Formula; Symmetry; Method; Density of states at the Fermi level [per eV per atom]
ZrNb3Zn8; P3m1; r²SCAN; 0.47
AgGeTeSe; P4mm; r²SCAN+rVV10; 0.35
La₃Fe₂Al₃; C2/m; r²SCAN; 0.57
Sr4CmTi5O15; C2/m; r²SCAN+U; 0.14
Fe5Pt6Ga; Immm; r²SCAN; 0.46
In₅Ga₄Sn; Cm; r²SCAN; 0.39
NbAu8; I4/mmm; r²SCAN; 0.54
La₃SbAs; Pnma; r²SCAN+rVV10; 0.42
MgPd₄Bi; C2/m; r²SCAN; 0.44
Ni₂VGa; P4/mmm; r²SCAN; 0.48
BaLa3Ru; C2/m; r²SCAN; 1.23
Sc₂IrGa₈; P4/mmm; r²SCAN; 0.32
MnHfN₂; I4₁/amd; r²SCAN; 0.16
Ba₄SnTeBr₂; P2/m; r²SCAN+rVV10; 0.17
Ta₆MoFe; I4/mmm; r²SCAN; 0.68
CaMgAu; Pnma; r²SCAN; 0.47
Sc3Pd2In3; P-62m; r²SCAN; 0.56
PtCu₃Au₂; Cmmm; r²SCAN; 0.28
Sc₆MgSb₂; P6̄2m; r²SCAN; 0.74
Sr₄GaGe₃; Pmm2; r²SCAN; 0.25
CrFe2Rh5; Pbam; r²SCAN; 0.88
TiCuGaSi; P4/nmm; r²SCAN; 0.53
TiPdAl2; P4/mmm; r²SCAN; 0.34
LaPt₄Sn₂; I4/mcm; r²SCAN; 0.33
LaCoZn2; R3m; r²SCAN; 0.62
CaYAg₁₀; Pmmm; r²SCAN; 0.49
BaMg4Ag4; I4/m; r²SCAN; 0.43
Y₅BiSb₄; R3̄m; r²SCAN+rVV10; 0.12
Ta10SeS3; P4mm; r²SCAN+rVV10; 0.46
Y₆AlSi₂; Immm; r²SCAN; 0.61
ZrAlSi; Cmcm; r²SCAN; 0.46
La₂RhIrB₂N₂; P4̄m2; r²SCAN; 0.19